{"formula": "CaPt5As", "sg": "P4/mmm", "xc": "r2SCAN", "E_form [eV atom⁻¹]": -0.5}
{"formula": "Tl2Te (thallium telluride)", "sg": "#15", "xc": "PBE0", "E_form [eV atom⁻¹]": -0.4, "measured": "formation enthalpy = -92 kJ/mol (298 K)"}
{"formula": "Ca1.524Ba1.476SnO", "sg": "#221", "case": "random alloy", "xc": "r2SCAN+rVV10", "E_form [eV atom⁻¹]": -1.7}
{"formula": "K3Ho3ZrSe8", "sg": "R-3m", "xc": "r2SCAN+rVV10", "E_form [eV atom⁻¹]": -2.0}
{"formula": "Ti3MoN5 (titanium molybdenum nitride)", "sg": "#38", "xc": "r2SCAN", "E_form [eV atom⁻¹]": -1.4}
{"formula": "BP", "sg": "R-3m", "xc": "PBEsol", "E_form [eV atom⁻¹]": -0.3, "measured": "BP (cubic, F-43m): formation enthalpy = -27.6 kcal/mol (298 K)"}
{"formula": "AcAuGa6", "sg": "P4/mmm", "xc": "r2SCAN", "E_form [eV atom⁻¹]": -0.5}
{"formula": "Cs2NaUBr6", "sg": "Fm-3m", "xc": "r2SCAN+U", "E_form [eV atom⁻¹]": -1.9}
{"formula": "MoMnAs2 (molybdenum manganese arsenide)", "sg": "#31", "xc": "r2SCAN", "E_form [eV atom⁻¹]": -0.3}
{"formula": "intermetallic PdCuAu14", "sg": "#123", "xc": "r2SCAN", "E_form [eV atom⁻¹]": 0.0}
{"formula": "LaAmO4", "sg": "R-3m", "xc": "r2SCAN", "E_form [eV atom⁻¹]": -3.1}
{"formula": "ZnBeSe2 (zinc beryllium selenide)", "sg": "#122", "xc": "PBEsol", "E_form [eV atom⁻¹]": -0.7}
{"formula": "stannite-type Cu2CoSnS4", "xc": "HSE06", "remark": "not the ground state", "E_form [eV atom⁻¹]": -0.6}
{"formula": "Heusler Ni2TiAl", "xc": "vdW-DF3-opt2", "E_form [eV atom⁻¹]": -0.6}
{"formula": "Hf2Pt2InSb (hafnium platinum indium antimonide)", "sg": "#122", "xc": "r2SCAN+rVV10", "E_form [eV atom⁻¹]": -1.0}
{"formula": "Cs2TaCl4I2", "sg": "#139", "xc": "PBEsol", "E_form [eV atom⁻¹]": -1.5}